[r2SCAN] Ti4InC2Sb (P-6m2, hexagonal): width of hyperbolic range = 0.00 eV, mean interband ε2 from 800 to 2500 nm = 37
[r2SCAN] Y2MgAl2 (Cmmm, orthorhombic): width of hyperbolic range = 0.00 eV, mean interband ε2 from 800 to 2500 nm = 23
[r2SCAN] Ca2C2H (C2/c, monoclinic): width of hyperbolic range = 0.00 eV, mean interband ε2 from 800 to 2500 nm = 7.5
[r2SCAN] SrAg6Ga2 (P4/mmm): width of hyperbolic range = 0.00 eV, mean interband ε2 from 800 to 2500 nm = 48
[r2SCAN] Ba5MgZn4 (P4/mmm): width of hyperbolic range = 0.00 eV, mean interband ε2 from 800 to 2500 nm = 23
[r2SCAN] AlB2-type ThNi2: width of hyperbolic range = 0.00 eV, mean interband ε2 from 800 to 2500 nm = 36
[r2SCAN] ScMg14In (P4/mmm, tetragonal): width of hyperbolic range = 0.00 eV, mean interband ε2 from 800 to 2500 nm = 67
[r2SCAN] La2Ir3Si (R-3m): width of hyperbolic range = 0.00 eV, mean interband ε2 from 800 to 2500 nm = 39
[r2SCAN] Ag4InGa (C2/m, monoclinic): width of hyperbolic range = 0.00 eV, mean interband ε2 from 800 to 2500 nm = 30
[r2SCAN] LaMg5 (Cmmm): width of hyperbolic range = 0.00 eV, mean interband ε2 from 800 to 2500 nm = 42
[r²SCAN+rVV10] Ca2SnBi6 (C2/m, monoclinic): width of hyperbolic range = 0.00 eV, mean interband ε2 from 800 to 2500 nm = 54
[r²SCAN+rVV10] Au4GaBi5 (C2/m, monoclinic): width of hyperbolic range = 0.00 eV, mean interband ε2 from 800 to 2500 nm = 65